First-principles data

Within PBEsol, the magnesium palladium oxide Mg2PdO4 (Cmmm, #65) is found to have a volume of 10.8 Å³/atom.
Within r2SCAN+rVV10, GeSb4Se4 (R-3m) is found to have a volume of 28.1 Å³/atom.
Within HSE06, BaCaCu2P2 (P-3m1) is found to have a volume of 20.9 Å³/atom.
C14H14CoN2O4 (P-1, #2) was studied in r2SCAN+rVV10, where its volume equals 9.4 Å³/atom.
the gold indium antimonide Au8InSb4 (P-1, #2) was studied in r²SCAN, where its volume equals 22.4 Å³/atom.
Within PET-OMat-S (machine-learned potential), ordered In0.6Al0.4P (R3m, #160) is found to have a volume of 24.1 Å³/atom.
Within rev-vdW-DF2, Br6PtSe2 (P-1, #2) is found to have a volume of 31.2 Å³/atom.
the strontium lanthanum tantalum oxide Sr5La6Ta4O24 (C2/c, #15) was studied in r²SCAN, where its volume equals 14.4 Å³/atom.